First-principles data

Compound	Symmetry	Functional	Result
PbTiCa2O6	P4/mmm, No. 123	DFT-PBEsol	unit cell volume (Z = 1) 129.6 Å³; volume per atom 12.96 Å³
PtLaP	P63/mmc, No. 194	DFT (r2SCAN)	volume of the conventional unit cell 127.3 Å³; number of formula units Z 2